Calculated properties

We ran DFT (r2SCAN) on MnFe3Si4 [R3] and found that its K$_{0}$ is 210 GPa.

We ran DFT (r2SCAN) on a neutral vacant Ru site (Va$_{\mathrm{Ru}}$) in hexagonal MoRu$_{3}$ [P-6m2] (1b lattice site, (x, y, z) = (0, 0, 0.5), Ru-rich chemical potential limit) and found that its E$_{f}$ (unrelaxed) is 2.81 eV and its change in total magnetization is 0.0 μB.

We ran DFT (r2SCAN) on cubic PdPtAgBi [F-43m] and found that its volume-normalised absorption cross-section of a small spherical particle in water over 400–700 nm is 12 μm²/μm³ and its volume-normalised absorption cross-section of a small spherical particle in water over 700–1350 nm is 8.1 μm²/μm³.

We ran r²SCAN with HSE06 band edges on a native Hg interstitial (Hg$_{\mathrm{i}}$) in rhombohedral HgCd$_{2}$O$_{3}$ [R-3m] (reservoirs: phases into which the host would decompose) (remark: further charges may be stable) and found that its E$_{f}$(q = +1, E$_{F}$ = E$_{VBM}$) is 2.17 eV and its E$_{f}$(q = 0, E$_{F}$ = E$_{VBM}$) is 3.23 eV.

When the (013) surface of Hf3P2 [Pnma] (ending in P over P and 2 Hf) is calculated with DFT (r2SCAN), the WF is 3.69 eV.

When Si$_{0.5}$Ca$_{0.39}$Mg$_{0.11}$O$_{1.5}$ glass is calculated with DFT (r2SCAN) (remark: a learned potential made the glass), the static k value is 8.043.

When cubic Ra$_{2}$FePuO$_{6}$ [Fm-3m] is calculated with r²SCAN+U, the energy above the hull (EAH) is 0.0 meV atom⁻¹, the density is 9.40 g/cm³ and the energy of formation including the spin-orbit interaction is -2.851 eV/atom.

We ran r²SCAN + spin-orbit coupling on holes in ZnB4O7 [Cmcm] and found that its S at carrier concentration 1e+18 cm⁻³ and T = 900 K is 750 μV/K, its S at carrier concentration 1e+19 cm⁻³ and T = 900 K is 552 μV/K, its S at carrier concentration 1e+20 cm⁻³ and T = 900 K is 355 μV/K and its S at carrier concentration 1e+21 cm⁻³ and T = 900 K is 170 μV/K.

We ran DFT (r2SCAN) on tetragonal NbFeNiSi$_{2}$ [I-4m2] and found that its min. optical phonon freq. at Γ (imag. as negative) is 145.7 cm-1.

When triclinic Sr$_{3}$CaNi$_{2}$W$_{2}$O$_{12}$ [P1] is calculated with hybrid DFT (HSE06), the electronic contribution to the dielectric constant is 4.36, the refractive index n is 2.09, the birefringence Δn is 0.008, the reflectance R (hν < E$_{g}$) is 0.124 and the clamped-ion polarisability is 30.6 Å³ per formula unit.

When tetragonal Hf$_{3}$Pd$_{4}$Bi$_{4}$ [I-42m] is calculated with DFT (r2SCAN), the Bi 6p electron count per atom (filled states) is 3.6 and the occupied Bi 6p band centre relative to the VBM is -2.92 eV.

We ran the study of adsorption in HSE06 (starting from r²SCAN+rVV10's structures) on a (001)-oriented triclinic Na$_{8}$Au$_{2}$Te$_{5}$Cl$_{30}$ surface [P-1] (slab: large) and found that its adsorption energy E$_{ads}$ of CO calculated with the HSE06 hybrid functional is -0.63 eV.